Calculated properties

With rev-vdW-DF2, we obtain for Al4BP5 in No. 160 a conventional cell volume (hexagonal axes) of 571.8 Å³ and a number of atoms in the cell of 30.

Calculations on N3PuW in No. 161 with DFT-r2SCAN yield a conventional cell volume (hexagonal axes) of 376.2 Å³, a number of atoms in the cell of 30 and a volume per atom of 12.54 Å³.

With vdW-DF3-opt2, we obtain for rock-salt scandium mononitride in No. 225 a conventional cell volume (Z = 4) of 90.08 Å³ and a volume per atom of 11.26 Å³.

With PBE+D3(BJ), we obtain for ClInLiN in No. 160 a conventional cell volume (hexagonal axes) of 185.0 Å³ and a number of atoms in the cell of 12.

Calculations on As2MnMo in No. 11 with DFT-r2SCAN yield a conventional cell volume of 132.8 Å³ and a number of atoms in the cell of 8.

Calculations on GePd5 in No. 12 with HSE03 yield a conventional cell volume of 179.2 Å³ and a number of atoms in the cell of 12.

Calculations on RbGaTe2 in I4/mcm with SevenNet-0 (machine-learned potential) yield a conventional cell volume of 574.5 Å³ and a number of formula units Z of 4.

Calculations on MgZn3Zr4Bi4 in I4mm with PET-OMAD-S (machine-learned potential) yield a conventional cell volume of 542.3 Å³ and a number of atoms in the cell of 24.

With SevenNet-0 (machine-learned potential), we obtain for CsCl-type cobalt aluminide a conventional cell volume (Z = 1) of 23.27 Å³ and a volume per atom of 11.64 Å³.

With PET-OMat-S (machine-learned potential), we obtain for NbP2Ta in No. 187 a conventional cell volume of 64.29 Å³ and a number of atoms in the cell of 4.

Calculations on CuNiS4 in No. 14 with DFT-r2SCAN yield a conventional cell volume (12 atoms) of 187.7 Å³ and a volume per atom of 15.64 Å³.

Calculations on CrEuNbO6Sr in No. 216 with DFT-r2SCAN yield a conventional cell volume (40 atoms) of 488.4 Å³.